a-Se-Ge-Te-Si (25 at.% Ge, 16 at.% Te and 9 at.% Si, balance Se) was studied in r2SCAN (remark: a learned potential made the glass), where its DC dielectric constant equals 10.676.

amorphous Si-doped SnO₂ (21 cation % Si) was studied in r2SCAN (remark: a learned potential made the glass), where its DC dielectric constant equals 12.512.

Within r2SCAN, a-Si:H (39 at.% H, density 1.882 g/cm³) (remark: a learned potential made the glass) is found to have a DC dielectric constant of 10.269.

Within r2SCAN, amorphous Ba34Ti7Te59 oxide (remark: a learned potential made the glass) is found to have a DC dielectric constant of 17.0.

Within r2SCAN, amorphous Si60Ba40 oxynitride with 20% N (remark: a learned potential made the glass) is found to have a DC dielectric constant of 10.917.

Within r2SCAN, amorphous Si61Zr21Ge18 oxide (remark: a learned potential made the glass) is found to have a DC dielectric constant of 6.362.

a-AlYScON (32.1 at.% Al, 7.5 at.% Y, 4.4 at.% Sc, 35.8 at.% O and 20.1 at.% N) was studied in r2SCAN (remark: a learned potential made the glass), where its DC dielectric constant equals 12.923.

amorphous Al80Ca20 oxynitride with 41% N was studied in r2SCAN (remark: a learned potential made the glass), where its DC dielectric constant equals 10.615.

a-Se-Si-Ge-S (28 at.% Si, 19 at.% Ge and 13 at.% S, balance Se) was studied in r2SCAN (remark: a learned potential made the glass), where its DC dielectric constant equals 9.598.

a-SiCaON (26.1 at.% Si, 14.1 at.% Ca, 46.6 at.% O and 13.2 at.% N) was studied in r2SCAN (remark: a learned potential made the glass), where its DC dielectric constant equals 9.004.

a-SiCaON (26.7 at.% Si, 15.7 at.% Ca, 34.6 at.% O and 23 at.% N) was studied in r2SCAN (remark: a learned potential made the glass), where its DC dielectric constant equals 9.677.

amorphous yttrium silicon oxide (Si/(Y+Si) = 0.4) was studied in r2SCAN (remark: a learned potential made the glass), where its DC dielectric constant equals 13.0.

amorphous hafnium niobium oxide (Nb/(Hf+Nb) = 0.43) was studied in r2SCAN (remark: a learned potential made the glass), where its DC dielectric constant equals 21.449.